Sr6AlSi2 (space group C2/m)
functional: DFT (r2SCAN)
E above hull: 68 meV/atom
cohesive energy of the solid: 2.93 eV per atom
D(E_F): 0.51 per eV per atom
band value of the electronic specific heat coefficient: 10.89 mJ/(mol K²)
density: 3.12 g/cc

SrAg8Al4 (space group I4/mmm)
functional: DFT (r2SCAN)
E above hull: 0.0 meV/atom
cohesive energy of the solid: 3.19 eV per atom
D(E_F): 0.28 per eV per atom
band value of the electronic specific heat coefficient: 8.5 mJ/(mol K²)
density: 7.44 g/cc

rhombohedral AgPt2Si4 (space group #166)
functional: DFT (r2SCAN)
E above hull: 98 meV/atom
cohesive energy of the solid: 5.00 eV per atom
D(E_F): 0.28 per eV per atom
band value of the electronic specific heat coefficient: 4.55 mJ/(mol K²)
density: 8.58 g/cc
spin-orbit-corrected formation energy per atom: -0.298 eV per atom

monoclinic Ga2Ir4La3 (space group #12)
functional: DFT (r2SCAN)
E above hull: 78 meV/atom
cohesive energy of the solid: 5.86 eV per atom
D(E_F): 0.58 per eV per atom
band value of the electronic specific heat coefficient: 12.33 mJ/(mol K²)
density: 11.36 g/cc
spin-orbit-corrected formation energy per atom: -0.738 eV per atom

orthorhombic Bi2Al2Y5 (space group #64)
functional: r²SCAN+rVV10
E above hull: 0.0 meV/atom
cohesive energy of the solid: 4.58 eV per atom
D(E_F): 0.33 per eV per atom
band value of the electronic specific heat coefficient: 7.02 mJ/(mol K²)
density: 6.03 g/cc
spin-orbit-corrected formation energy per atom: -0.755 eV per atom

trigonal YBa2Se3 (space group #164)
functional: r²SCAN+rVV10
E above hull: 29 meV/atom
cohesive energy of the solid: 5.06 eV per atom
D(E_F): 0.27 per eV per atom
band value of the electronic specific heat coefficient: 3.90 mJ/(mol K²)
density: 5.39 g/cc

rhombohedral Ga12InZn6 (space group #166)
functional: DFT (r2SCAN)
E above hull: 102 meV/atom
cohesive energy of the solid: 2.28 eV per atom
D(E_F): 0.37 per eV per atom
band value of the electronic specific heat coefficient: 16.5 mJ/(mol K²)
density: 6.54 g/cc

ScRhGa2 (space group Cmcm)
functional: DFT (r2SCAN)
E above hull: 25 meV/atom
cohesive energy of the solid: 4.60 eV per atom
D(E_F): 0.57 per eV per atom
band value of the electronic specific heat coefficient: 5.40 mJ/(mol K²)
density: 7.22 g/cc

tetragonal NiFeYGe2 (space group #119)
functional: DFT (r2SCAN)
E above hull: 29 meV/atom
cohesive energy of the solid: 4.81 eV per atom
D(E_F): 0.61 per eV per atom
band value of the electronic specific heat coefficient: 7.20 mJ/(mol K²)
density: 7.10 g/cc

hexagonal RhMg2Si (space group #194)
functional: DFT (r2SCAN)
E above hull: 0.0 meV/atom
cohesive energy of the solid: 3.97 eV per atom
D(E_F): 0.19 per eV per atom
band value of the electronic specific heat coefficient: 1.76 mJ/(mol K²)
density: 4.47 g/cc

orthorhombic CuCaO2 (space group #65)
functional: DFT (r2SCAN)
E above hull: 102 meV/atom
cohesive energy of the solid: 4.82 eV per atom
D(E_F): 0.11 per eV per atom
band value of the electronic specific heat coefficient: 1.08 mJ/(mol K²)
density: 4.69 g/cc

monoclinic Co3Ti4Zr2N3 (space group #15)
functional: DFT (r2SCAN)
E above hull: 87 meV/atom
cohesive energy of the solid: 5.98 eV per atom
D(E_F): 0.49 per eV per atom
band value of the electronic specific heat coefficient: 13.9 mJ/(mol K²)
density: 6.58 g/cc

tetragonal ZnPdIrHf (space group #119)
functional: DFT (r2SCAN)
E above hull: 54 meV/atom
cohesive energy of the solid: 5.54 eV per atom
D(E_F): 0.27 per eV per atom
band value of the electronic specific heat coefficient: 2.52 mJ/(mol K²)
density: 14.43 g/cc
spin-orbit-corrected formation energy per atom: -0.766 eV per atom

hexagonal GaPt2Ba (space group #194)
functional: DFT (r2SCAN)
E above hull: 65 meV/atom
cohesive energy of the solid: 4.90 eV per atom
D(E_F): 0.39 per eV per atom
band value of the electronic specific heat coefficient: 3.64 mJ/(mol K²)
density: 10.43 g/cc
spin-orbit-corrected formation energy per atom: -0.802 eV per atom

SrRhGa (space group P4/nmm)
functional: DFT (r2SCAN)
E above hull: 0.0 meV/atom
cohesive energy of the solid: 4.06 eV per atom
D(E_F): 0.21 per eV per atom
band value of the electronic specific heat coefficient: 1.50 mJ/(mol K²)
density: 6.02 g/cc

CsCl-type MoTa
functional: DFT (r2SCAN)
E above hull: 0.0 meV/atom
cohesive energy of the solid: 6.99 eV per atom
D(E_F): 0.57 per eV per atom
band value of the electronic specific heat coefficient: 2.70 mJ/(mol K²)
density: 13.83 g/cc
spin-orbit-corrected formation energy per atom: -0.205 eV per atom

orthorhombic Sn2Pd3Ni3 (space group #47)
functional: DFT (r2SCAN)
E above hull: 63 meV/atom
cohesive energy of the solid: 4.36 eV per atom
D(E_F): 0.39 per eV per atom
band value of the electronic specific heat coefficient: 7.44 mJ/(mol K²)
density: 10.6 g/cc
spin-orbit-corrected formation energy per atom: -0.265 eV per atom

hexagonal AlCe5 (space group #191)
functional: DFT (r2SCAN)
E above hull: 19 meV/atom
cohesive energy of the solid: 4.04 eV per atom
D(E_F): 1.82 per eV per atom
band value of the electronic specific heat coefficient: 25.74 mJ/(mol K²)
density: 7.72 g/cc

tetragonal Pu4PS3 (space group #139)
functional: DFT (r2SCAN)
E above hull: 0.0 meV/atom
cohesive energy of the solid: 5.19 eV per atom
D(E_F): 0.80 per eV per atom
band value of the electronic specific heat coefficient: 15.04 mJ/(mol K²)
density: 10.03 g/cc
spin-orbit-corrected formation energy per atom: -2.005 eV per atom

Li3Pd4As (space group I4/mmm)
functional: DFT (r2SCAN)
E above hull: 38 meV/atom
cohesive energy of the solid: 3.50 eV per atom
D(E_F): 0.32 per eV per atom
band value of the electronic specific heat coefficient: 6.00 mJ/(mol K²)
density: 8.09 g/cc

tetragonal ZnFe (space group #123)
functional: DFT (r2SCAN)
E above hull: 10 meV/atom
cohesive energy of the solid: 3.08 eV per atom
D(E_F): 0.40 per eV per atom
band value of the electronic specific heat coefficient: 1.86 mJ/(mol K²)
density: 8.04 g/cc

rhombohedral GaCu3Y4 (space group #166)
functional: DFT (r2SCAN)
E above hull: 39 meV/atom
cohesive energy of the solid: 4.21 eV per atom
D(E_F): 0.63 per eV per atom
band value of the electronic specific heat coefficient: 11.84 mJ/(mol K²)
density: 6.00 g/cc

Sc2HfCo (space group Cmcm)
functional: DFT (r2SCAN)
E above hull: 90 meV/atom
cohesive energy of the solid: 4.90 eV per atom
D(E_F): 0.67 per eV per atom
band value of the electronic specific heat coefficient: 6.36 mJ/(mol K²)
density: 6.85 g/cc
spin-orbit-corrected formation energy per atom: -0.119 eV per atom

orthorhombic Ta2HfC3 (space group #71)
functional: DFT (r2SCAN)
E above hull: 4 meV/atom
cohesive energy of the solid: 8.37 eV per atom
D(E_F): 0.26 per eV per atom
band value of the electronic specific heat coefficient: 3.66 mJ/(mol K²)
density: 13.87 g/cc
spin-orbit-corrected formation energy per atom: -0.841 eV per atom